Calculated properties

Q: What does r2SCAN meta-GGA give for LiHg2O2 (C2/m)?
A: The ρ is 8.48 g/cm³, the decomposition energy (negative if stable) is 36 meV atom⁻¹ and the cohesive energy E$_c$ is 2.50 eV atom⁻¹.